compound	symmetry	theory	result
OsScCa$_2$O$_6$	P2$_1$/c	r2SCAN meta-GGA	mean Bader basin volume (Ca) 11.5 Å³; mean Bader basin volume (Sc) 8.1 Å³; mean Bader basin volume (Os) 10.6 Å³; mean Bader basin volume (O) 12.9 Å³
C$_{14}$H$_{14}$N$_2$O$_5$	P$\bar{1}$	r²SCAN+rVV10	mean Bader basin volume (C) 9.2 Å³; mean Bader basin volume (H) 5.3 Å³; mean Bader basin volume (O) 16.0 Å³; mean Bader basin volume (N) 14.8 Å³
AmHP$_4$O$_{12}$	P$\bar{1}$	r2SCAN meta-GGA	mean Bader basin volume (Am) 17.9 Å³; mean Bader basin volume (H) 1.4 Å³; mean Bader basin volume (P) 2.8 Å³; mean Bader basin volume (O) 16.5 Å³
HoPo	Fm-3m	r²SCAN+rVV10	mean Bader basin volume (Ho) 19.0 Å³; mean Bader basin volume (Po) 41.8 Å³
InZn$_2$Au$_2$AgY$_3$	Amm2	r2SCAN meta-GGA	mean Bader basin volume (Y) 15.8 Å³; mean Bader basin volume (Ag) 23.1 Å³; mean Bader basin volume (Au) 29.4 Å³; mean Bader basin volume (Zn) 19.1 Å³; mean Bader basin volume (In) 24.7 Å³
AgPt$_3$P	C2/m	r2SCAN meta-GGA	mean Bader basin volume (Pt) 18.2 Å³; mean Bader basin volume (Ag) 17.6 Å³; mean Bader basin volume (P) 11.1 Å³
PtIn4	I4/mmm	r2SCAN meta-GGA	mean Bader basin volume (Pt) 25.1 Å³; mean Bader basin volume (In) 24.6 Å³
MoPd6Ag	P4/mmm	r2SCAN meta-GGA	mean Bader basin volume (Mo) 13.2 Å³; mean Bader basin volume (Pd) 15.4 Å³; mean Bader basin volume (Ag) 15.4 Å³